Computed values

Q: What does HSE06 give for the hafnium vacancy in o-HfO₂ (Pca2₁, No. 29) (remark: v_Hf(-4) may not be converged; v_Hf can rearrange into a lower defect)?
A: The metastable transition level ε(4−/3−) measured from the VBM is 1.85 eV and the metastable transition level ε(4−/3−) measured down from the CBM is 4.23 eV.